formula & space group & method & result \\
\hline
Hg7SeSTe5 & Cm & Stillinger-Weber (force field) & cell volume V (28 atoms) 881.5 Å³ \\
WZrSi2 & No. 11 & optPBE-vdW & unit cell volume 129.6 Å³; number of formula units Z 2; volume per atom 16.20 Å³ \\